Computed values

* Mn2Pd3Ga (Cmmm): r2SCAN volume of the conventional unit cell (24 atoms) 352.6 Å³
* AsP (P213): r2SCAN volume of the unit cell (Z = 4) 174.4 Å³
* InGe3N3 (C2/c, no. 15): r2SCAN unit cell volume 997.4 Å³, number of atoms in the cell 56, volume per atom 17.81 Å³
* ZrSiO4 (P321, no. 150): MACE-MPA-0 (machine-learned potential) unit cell volume 249.8 Å³, number of formula units Z 2
* Ti2GaAl (P4/mmm, no. 123): r2SCAN volume of the unit cell 63.24 Å³, number of atoms in the cell 4
* NiPt (P-3m1, no. 164): PBEsol unit cell volume 52.38 Å³, number of atoms in the cell 4
* MgCdZn2Te4 (P-42m, no. 111): PBEsol unit cell volume 245.9 Å³, number of formula units Z 1
* CaCu2O4 (I4_1/a, no. 88): MACE-MPA-0 (machine-learned potential) cell volume 320.9 Å³, number of atoms in the cell 28
* V15Al (Pm-3m, no. 221): r2SCAN conventional cell volume 216.5 Å³, number of atoms in the cell 16
* CoCu2Al4 (Cm): PBEsol cell volume V 184.8 Å³, number of formula units Z 2
* rock-salt YAs (Fm-3m): PBE cell volume 197.8 Å³, number of atoms in the cell 8
* MgZn2S3 (I-4m2, no. 119): PBEsol volume of the conventional unit cell (12 atoms) 242.8 Å³, volume per atom 20.23 Å³